Calculated properties

| compound | symmetry | case | functional | remark | result |
|---|---|---|---|---|---|
| Bi1 Cd1 Cl1 O2 | P21/m, #11 | - | r2SCAN+rVV10 | - | mean phonon frequency ⟨ω⟩ for Bi atoms 115 cm^-1; mean phonon frequency ⟨ω⟩ for Cd atoms 121 cm^-1; mean phonon frequency ⟨ω⟩ for O atoms 402 cm^-1; mean phonon frequency ⟨ω⟩ for Cl atoms 142 cm^-1 |
| K3 P1 | P63/mmc, #194 | - | GW (G₀W₀@r2SCAN) | - | calculated minimum vertical gap between the valence and conduction bands 1.16 eV; quasi-particle pole strength at the valence band top 0.67; spectral weight of the quasiparticle peak at the CBM 0.75 |
| Rb2NpRu3O12 | P2 | - | r2SCAN meta-GGA | - | total magnetic moment per atom 0.05 μB per atom |
| ordered Sr2Mg0.5Zn0.5Sb2 | Cm, #8 | -0.75% biaxial strain in the (001) plane | DFT (PBEsol) | - | CBM effective mass 0.28 m_e |
| glassy Si0.54Al0.46O1.35N0.28 | - | - | r2SCAN+rVV10 | a learned potential made the glass | gravimetric density 2.776 g/cc; modulus of elasticity 124 GPa; average coordination number of the cations 4.18; average bond distance 1.734 Å; ΔEf -2.68 eV/atom |
| Pd20 Te7 | R-3, #148 | - | r2SCAN meta-GGA | - | volume per atom 17.2 Å³ per atom |
| LiInSi2O6 clinopyroxene | - | at 600 K | r2SCAN meta-GGA | - | κL,a 3.1 W/(m K); lattice thermal conductivity along the b axis 3.3 W/(m K); lattice part of the thermal conductivity along c 5.8 W/(m K) |
| C11H15N3O3S | P-1, #2 | - | r2SCAN+rVV10 | - | 2p-projected electron count per C site in the occupied bands 2.9; occupied C 2p band centre relative to the VBM -4.76 eV; 1s-projected electron count per H site in the occupied bands 0.6; occupied H 1s band centre relative to the VBM -5.44 eV; 2p-projected electron count per O site in the occupied bands 4.7; occupied O 2p band centre relative to the VBM -4.16 eV |
| Cd1 Sb2 | I4122, #98 | - | r2SCAN+rVV10 | - | calculated minimum vertical gap between the valence and conduction bands 0.53 eV; calculated E_gap with SO coupling 0.11 eV |
| Ga1 Ir5 W4 | P4/mmm, #123 | - | r2SCAN meta-GGA | - | electronic DOS at the Fermi energy 0.35 per eV per atom |
| Mo2 N3 V1 | R32, #155 | - | r2SCAN meta-GGA | - | heat of formation -0.78 eV/atom |
| As1 Hg1 S2 | C2, #5 | - | r2SCAN+rVV10 | - | calculated band gap 1.27 eV |
| Mg12Ga6Al | R-3 | - | r2SCAN meta-GGA | - | average interband ε₂ between 800 and 2500 nm 94 |
| F6 Ir1 Mg1 | R-3, #148 | (0001) surface, terminated by half a layer of Mg, with 3 F beneath | r2SCAN meta-GGA | - | outward displacement of the outermost Mg atoms relative to the slab centre -2.12 Å |
| Cu(001)/TiO2(110) (brookite structure) interface | - | - | r2SCAN+rVV10 | this method failed a lab check: a work of adhesion's change between two substrates | work of interfacial separation per unit area 0.910 J/m²; W_adh (upper limit 2 × metal surface energy) 0.914 J/m²; angle of contact 123 ° |
| Al5 Pd6 Sc1 | Cmmm, #65 | - | r2SCAN meta-GGA | - | volume per atom 14.8 Å³ per atom |
| F15 In1 Zr3 | R-3c, #167 | - | r2SCAN meta-GGA | without LO-TO splitting | highest Γ-point phonon frequency 635 cm^-1 |
| Ag1 Ca6 Pd5 | Cmmm, #65 | neutral Ca vacancy defect (Vac(Ca)) (next to 2 Ag, 6 Ca and 6 Pd), 36-atom cell, from the pure elements | DFT (PBEsol) | - | E_form 1.57 eV |
| LaZn5(11-21) on CaO(100) | - | - | r2SCAN+rVV10 | - | shortest distance across the interface 2.34 Å; interfacial dipole 1.83 eV |
| Ba1 O6 Ta2 | C2/m, #12 | - | r2SCAN shifted to the HSE06 gap | - | photon energy at which the direct absorption coefficient reaches 1 μm⁻¹ 6.05 eV; calculated blueshift of the absorption onset from the bandgap 0.45 eV; photon energy at which the direct absorption coefficient reaches 10 μm⁻¹ 6.58 eV; linear absorption coefficient (direct transitions, 589 nm) 0.00 per μm; limiting efficiency of a 0.5-micrometre-thick solar cell based on the direct absorption spectrum 0.0 % |
| Nb2 Pt1 S10 Sn2 | Cm, #8 | - | HSE06+D3(BJ) | - | calculated lowest direct bandgap 0.477 eV |
| ordered Cd0.5Zn0.5O | Pna21, #33 | - | r2SCAN meta-GGA | - | m*h,a 1.5 m_e; mh* along b 1.6 m_e; hole eff. mass (c direction) 2.6 m_e |
| I5 In2 Rb3 | C2/m, #12 | - | DFT (PBEsol) | - | bulk modulus B0 14 GPa |
| Ac1 Ag1 O2 | P63/mmc, #194 | - | r2SCAN meta-GGA | - | closest Ag–O contact distance 2.03 Å; closest Ac–O contact distance 2.53 Å |
| C2 Ga1 Hf3 | P-3m1, #164 | - | r2SCAN meta-GGA | - | modulus of rigidity (G) 123 GPa; modulus of elasticity 296 GPa |
| Au1 C1 Ti2 | R3m, #160 | - | HSE12s | - | volume per atom 13.7 Å³ per atom |
| ordered CoAl0.5Ga0.5Ge | Pmc21, #26 | 1 + 1 superlattice | r2SCAN meta-GGA | - | volume per atom 14.2 Å³ per atom |
| Ba1 F12 Nb2 | P1, #1 | - | r2SCAN meta-GGA | - | elastic modulus c44 13.6 GPa; elastic modulus c55 8.0 GPa; elastic modulus c66 4.4 GPa; elastic modulus c14 -1.4 GPa; elastic modulus c15 4.3 GPa; elastic modulus c16 0.0 GPa |
| Na1 O7 Se2 Sm1 | P21/c, #14 | - | HSE06 hybrid DFT | 4f levels left out | calculated band gap 5.42 eV |
| Mo3 N1 Pd1 | Cmmm, #65 | - | r2SCAN meta-GGA | - | modulus of rigidity (G) 129 GPa; modulus of elasticity 336 GPa; transverse contraction ratio 0.30; volumetric mass density 10.1 g/cc; incompressibility K 282 GPa; universal anisotropy factor AU 0.19 |
| Nb1 O8 Sc1 Si2 | I-4m2, #119 | - | r2SCAN meta-GGA | - | rate of change of the band gap with pressure 21.3 meV/GPa; calculated bandgap volume deformation potential αV -4.86 eV; calculated logarithmic volume derivative of the minimum direct bandgap -5.67 eV; incompressibility K 228 GPa |
| Fe1 In1 La2 O6 | R-3, #148 | - | SCAN | not the ground state | maximum atom-resolved spin moment 4.125 μ_B |